First-principles data

Crystal  Space group  Theory  Result
NiPt2S4  Fd-3m  DFT (r2SCAN)  elastic stiffness C11 227 GPa; elastic stiffness C12 86.3 GPa; elastic stiffness C44 57.5 GPa
C6H8N10S2Zn  P-1  r²SCAN+rVV10  elastic stiffness C45 1.2 GPa; elastic stiffness C46 2.5 GPa; elastic stiffness C56 -0.7 GPa
orthorhombic SnClF  Pnma, orthorhombic  r²SCAN+rVV10  elastic stiffness C44 12.7 GPa; elastic stiffness C55 4.8 GPa; elastic stiffness C66 17.1 GPa
orthorhombic Cu2CdSiSe2S2  Fmm2, orthorhombic  DFT (r2SCAN)  elastic stiffness C11 118 GPa; elastic stiffness C12 42.0 GPa; elastic stiffness C13 62.4 GPa; elastic stiffness C22 130 GPa; elastic stiffness C23 58.2 GPa; elastic stiffness C33 91.1 GPa
triclinic BaAgF6  P-1, triclinic  DFT (r2SCAN)  elastic stiffness C45 3.6 GPa; elastic stiffness C46 3.6 GPa; elastic stiffness C56 7.8 GPa
PtSeS  P3m1  r²SCAN+rVV10  elastic stiffness C11 195 GPa; elastic stiffness C12 60.1 GPa; elastic stiffness C13 29.5 GPa; elastic stiffness C33 25.2 GPa; elastic stiffness C44 26.8 GPa; elastic stiffness C14 -16.9 GPa
monoclinic Rb2Ca2Si3O9  Pc, monoclinic  DFT (r2SCAN)  elastic stiffness C44 32.9 GPa; elastic stiffness C55 29.9 GPa; elastic stiffness C66 29.3 GPa; elastic stiffness C15 0.4 GPa; elastic stiffness C25 -8.1 GPa; elastic stiffness C35 -5.9 GPa
trigonal InSb2Se3  P-3m1, trigonal  r²SCAN+rVV10  elastic stiffness C11 77.3 GPa; elastic stiffness C12 43.4 GPa; elastic stiffness C13 21.6 GPa; elastic stiffness C33 25.5 GPa; elastic stiffness C44 8.0 GPa; elastic stiffness C14 -3.2 GPa
monoclinic MnVTe4  P2/m, monoclinic  r²SCAN+rVV10  elastic stiffness C46 0.6 GPa
tetragonal CaAu2ZnAl  I-4m2, tetragonal  DFT (r2SCAN)  elastic stiffness C11 80.4 GPa; elastic stiffness C12 75.9 GPa; elastic stiffness C13 80.6 GPa; elastic stiffness C33 129 GPa; elastic stiffness C44 27.6 GPa; elastic stiffness C66 23.0 GPa
triclinic SrZnNi(PO4)2  P-1, triclinic  r²SCAN+U  elastic stiffness C24 -7.1 GPa; elastic stiffness C25 8.2 GPa; elastic stiffness C26 8.7 GPa; elastic stiffness C34 3.1 GPa; elastic stiffness C35 7.2 GPa; elastic stiffness C36 2.4 GPa
orthorhombic Sc2W3Si4  Pnma, orthorhombic  DFT (r2SCAN)  elastic stiffness C11 355 GPa; elastic stiffness C12 93.6 GPa; elastic stiffness C13 119 GPa; elastic stiffness C22 358 GPa; elastic stiffness C23 142 GPa; elastic stiffness C33 312 GPa